V2FeCo9 in P4/mmm by r2SCAN -> energy of formation -0.02 eV per atom